Calculated properties

Task: estimate the r²SCAN result for TlFe2Se2 in Cmcm, no. 63.
Answer: distance to the next valence band of its spin 0.64 eV

Q: What does r²SCAN give for BaCr4S7 in P21/c?
A: The distance to the next valence band of its spin is 0.00 eV.

Q: What does r2SCAN+rVV10 give for CrSeS in P63mc?
A: The distance to the next valence band of its spin is 0.03 eV.

Q: What does r2SCAN+U give for TbCu3Fe4O12 in Im-3?
A: The distance to the next valence band of its spin is 0.00 eV.

Q: What does r2SCAN+U give for Cs2KU2O7 in Cmcm?
A: The distance to the next valence band of its spin is 0.00 eV and the distance to the valence top of the other spin is 0.84 eV.

Task: estimate the r²SCAN result for AcFeIO6 in P312, no. 149.
Answer: distance to the next valence band of its spin 1.18 eV

Q: What does r2SCAN+U give for ilmenite-type MnTiO3?
A: The distance to the next valence band of its spin is 0.11 eV.

Task: estimate the r2SCAN+rVV10 result for Bi4MnS7 in C2/m, no. 12.
Answer: distance to the next valence band of its spin 0.40 eV